Simulation summary

We ran r2SCAN+rVV10 on KTlPb2S3 (C2/m) and found that its unit cell volume is 806.7 Å³, its number of atoms in the cell is 28 and its volume per atom is 28.81 Å³.